crystal, symmetry, theory, vibrational free energy (50 K) [meV/atom], vibrational free energy (100 K) [meV/atom], vibrational free energy (200 K) [meV/atom], vibrational free energy (298 K) [meV/atom], vibrational free energy (600 K) [meV/atom], vibrational free energy (1000 K) [meV/atom]
Sr3P2, I-42d, r2SCAN+rVV10, 26, 22, 0.0, -34, -179, -432